Computed values

Calculations on Rh at infinite dilution in Co3Ga2Ge (Cmmm, no. 65) with r²SCAN (remark: it replaces Co; with a chemical potential of -0.14 eV for the replaced atom) yield a ΔH_sol (elemental solute reference) of -0.96 eV. Calculations on Si replacing Hf (SiHf) in o-HfO2 (Pca2_1, no. 29) with r²SCAN with HSE06 band edges (remark: further charges may be stable) yield a no. of unpaired electrons for defect charge 0 of 0.00, a no. of unpaired electrons for defect charge -1 of 1 and a no. of unpaired electrons for defect charge -2 of 0.00. Calculations on C32H36N2 (P-1, no. 2) with r²SCAN+rVV10 shifted to the HSE06 gap yield a calculated optical absorption onset relative to E_g of 0.30 eV, an energy at which direct absorption first reaches 10 per micrometre of 2.43 eV, an α_direct at λ = 589 nm of 0.00 per μm and a theoretical maximum power conversion efficiency of a 0.5 μm thick solar cell from direct absorption of 8.5 %. With GGA-PBEsol, we obtain for InS (Pnnm) a CBM effective mass of 0.24 m0. Measurements on it find an electron mass of 0.4 m_e (orthorhombic). With r²SCAN+rVV10, we obtain for CsAlTe3 (P21/c) an average partial charge on cesium by Bader partitioning of 0.80 e, an average partial charge on aluminum by Bader partitioning of 2.00 e and an average partial charge on tellurium by Bader partitioning of -0.93 e. Calculations on Rb3TaPo2S2 (Fmm2) with r²SCAN+rVV10 yield a 4p-projected electron count per Rb site in the occupied bands of 6.0, a band center ε_4p − E_VBM of occupied Rb states of -10.94 eV, a 5d-projected electron count per Ta site in the occupied bands of 3.6, a 6p-projected electron count per Po site in the occupied bands of 4.8, a band center ε_6p − E_VBM of occupied Po states of -1.13 eV and a 3p-projected electron count per S site in the occupied bands of 4.8. With GGA-PBEsol, we obtain for rock-salt LiH a crystal density of 0.837 g cm⁻³, an average nearest-neighbor distance ⟨d_NN⟩ of 1.990 angstrom, a cell length a of 3.980 angstrom and an average distance from the Li site to its 6 nearest neighbors of 1.990 angstrom. When it is measured, the density is 0.78 g/cm³ (relative density) and a = 4.086 Å (rock-salt, single crystal, 298 K, 7LiH isotopic composition, x-ray diffraction). With r²SCAN+rVV10, we obtain for EuY2Se4 (Pnma, no. 62) a distance to the convex hull of 0.0 meV atom⁻¹, a crystal binding energy relative to isolated atoms of 5.39 eV atom⁻¹ and a crystal density of 5.68 g cm⁻³. Calculations on NaGaW2O8 (P2/c, no. 13) with r²SCAN yield a size of the Ga NMR quadrupolar coupling C_Q of 10.0 MHz, a Ga NQR frequency ν_NQR (highest line) of 5.40 MHz, an electric field gradient V_zz at W of 20.1 ×10²¹ V/m² and an EFG asymmetry parameter η at the W site of 0.86. With r²SCAN, we obtain for Ba3Np2O7 (I4/mmm, no. 139) a distance between the nearest neptunium and oxygen atoms of 2.22 angstrom and a distance between the nearest barium and oxygen atoms of 2.52 angstrom. With r²SCAN, we obtain for Hf4GaAlN2 (P-6m2, no. 187) an elastic shear modulus of 115 GPa, a Young's modulus E of 281 GPa, a Poisson ratio (ν) of 0.22, a crystal density of 11.2 g cm⁻³, a bulk modulus under hydrostatic loading of 169 GPa and an A_U of 0.09. Calculations on Ca4Al2N (I4_1/amd, no. 141) with r²SCAN yield an average partial charge on calcium by Bader partitioning of 1.31 e, an average partial charge on aluminum by Bader partitioning of -1.59 e and an average partial charge on nitrogen by Bader partitioning of -2.07 e.